Calculated properties

When defect chalcopyrite CdIn2Te4 is calculated with LDA, the unit cell volume is 459.9 Å³ and the number of formula units Z is 2.
When C2 K1 Mn1 O6 (P-1, #2) is calculated with r2SCAN+U, the unit cell volume is 122.7 Å³ and the number of atoms in the cell is 10.